DFT results

1. bilayer with PtTeSe on top of WS2: r2SCAN+rVV10 with HSE06 band edges (remark: this method failed a lab check: barrier for holes) hole barrier from the lower sheet into the upper -0.206 eV
2. bilayer with PtSe2 on top of GaS: r2SCAN+rVV10 with HSE06 band edges (remark: this method failed a lab check: barrier for holes) hole barrier from the lower sheet into the upper -0.992 eV